| Crystal | Symmetry | Case | Functional | Remark | Transition level above valence band (+2/+1) [eV] | Transition level below conduction band (+2/+1) [eV] | Transition level above valence band (+1/0) [eV] | Transition level below conduction band (+1/0) [eV] | Transition level above valence band (0/-1) [eV] | Transition level below conduction band (0/-1) [eV] |
|---|---|---|---|---|---|---|---|---|---|---|
| monoclinic Ge$_2$P$_2$S$_6$ | Pc | vacancy on the S sublattice (VS), crystallographic site 2a located at 0.97, 0.23, 0.55 | DD-RSH-CAM | further charges may be stable | 0.37 | 2.84 | 0.44 | 2.77 | 2.60 | 0.60 |